Calculations on Ni12Mg2P7 (P-6, no. 174) with r²SCAN yield a unit cell volume (Z = 1) of 246.8 Å³ and a volume per atom of 11.75 Å³.
Calculations on In5IrCa (P4/mmm, no. 123) with r²SCAN yield a conventional cell volume (7 atoms) of 163.4 Å³ and a volume per atom of 23.34 Å³.
Calculations on AlAgYLa (P4mm, no. 99) with r²SCAN yield a volume of the conventional unit cell of 102.5 Å³, a number of atoms in the cell of 4 and a volume per atom of 25.61 Å³.
Calculations on RbTiI3 (Pnma) with r²SCAN+rVV10 yield a unit cell volume (Z = 4) of 758.0 Å³.